Calculated properties

MnY2Na3S6 (C2/m, No. 12) | r2SCAN | depth of the opposite-spin VBM below the overall VBM 0.67 eV | energy separation between the spin-up and spin-down conduction band minima 1.54 eV
CuN4H12I4 (C2/m, No. 12) | r2SCAN+U+rVV10 | depth of the opposite-spin VBM below the overall VBM 0.10 eV | energy separation between the spin-up and spin-down conduction band minima 0.00 eV
CrN6H18I7 (C2/m, No. 12) | r2SCAN+U+rVV10 | depth of the opposite-spin VBM below the overall VBM 0.00 eV | energy separation between the spin-up and spin-down conduction band minima 0.01 eV
PuYRb2S4 (P2/m, No. 10) | r2SCAN+rVV10 | depth of the opposite-spin VBM below the overall VBM 1.66 eV | energy separation between the spin-up and spin-down conduction band minima 0.64 eV